Compound; Symmetry; Method; Result; measured
Ce5Sn3; P63/mcm; r2SCAN meta-GGA; "cohesive energy of the solid 4.43 eV/atom; ρ_calc 6.75 g/cm^3; SOC-corrected formation energy -0.717 eV/atom"; -
CoGe; Pnma; r2SCAN meta-GGA; "cohesive energy of the solid 4.41 eV/atom; ρ_calc 8.37 g/cm^3"; CoGe (Ni3Sn4 type, C2/m): density 8.24 g/cm³ (pycnometric)
Y2In3NpTe6; C2/m; r2SCAN+rVV10; "cohesive energy of the solid 4.11 eV/atom; ρ_calc 6.24 g/cm^3; SOC-corrected formation energy -1.040 eV/atom"; -
CsSrNpCl6; P-31c; r2SCAN+rVV10; "cohesive energy of the solid 4.27 eV/atom; ρ_calc 3.31 g/cm^3"; -